{"compound": "P63/mmc Mg(0001) on R-3m B6O(0001)", "method": "r²SCAN+rVV10", "shortest distance across [Å]": 2.30, "interface dipole [eV]": -0.832}
{"compound": "AgCl (111) with a PtCoO2 (0001) overlayer", "method": "r²SCAN+rVV10", "shortest distance across [Å]": 2.31, "interface dipole [eV]": 0.03}
{"compound": "CuInSe2 (110) with a Cu (110) overlayer", "method": "r²SCAN+rVV10", "shortest distance across [Å]": 2.31, "interface dipole [eV]": -0.19}
{"compound": "P-3m1 NiTe2(0001) on Fm-3m Rb2PtCl6(111)", "method": "r²SCAN+rVV10", "shortest distance across [Å]": 3.56, "interface dipole [eV]": -0.14}
{"compound": "cubic ZrO2 (110) with a TiN (100) overlayer, coincidence cell 2", "method": "r²SCAN+rVV10", "shortest distance across [Å]": 2.01, "interface dipole [eV]": 0.515}
{"compound": "tetragonal GeO2 (100) with a PtSi (011) overlayer", "method": "r²SCAN+rVV10", "shortest distance across [Å]": 1.66, "interface dipole [eV]": -1.15}
{"compound": "HfSe3 (001) with a ZrC (100) overlayer", "method": "r²SCAN+rVV10", "shortest distance across [Å]": 3.00, "interface dipole [eV]": -1.20}
{"compound": "Pm-3m TmAu(110) on Imma Zn2SnO4(010) [spinel (110)]", "method": "r²SCAN+rVV10", "shortest distance across [Å]": 2.03, "interface dipole [eV]": -0.46}
{"compound": "AlN (11-20) with a LaMg3 (110) overlayer", "method": "r²SCAN+rVV10", "shortest distance across [Å]": 2.13, "interface dipole [eV]": -0.229}
{"compound": "InP (110) with a CoGe (100) overlayer", "method": "r²SCAN+rVV10", "shortest distance across [Å]": 2.14, "interface dipole [eV]": 0.23}
{"compound": "Al2Ge2O7 (110) with a Tc (0001) overlayer, coincidence cell 2", "method": "r²SCAN+rVV10", "shortest distance across [Å]": 2.12, "interface dipole [eV]": 0.399}
{"compound": "WSe2 (0001) with a Cu (111) overlayer", "method": "r²SCAN+rVV10", "shortest distance across [Å]": 2.58, "interface dipole [eV]": 0.761}
{"compound": "Pm-3m VTc(100) on C2/c Bi2Se3O10(11-1)", "method": "r²SCAN+rVV10", "shortest distance across [Å]": 1.81, "interface dipole [eV]": -1.25}
{"compound": "MgO (100) with a NdSb (100) overlayer", "method": "r²SCAN+rVV10", "shortest distance across [Å]": 2.48, "interface dipole [eV]": 0.906}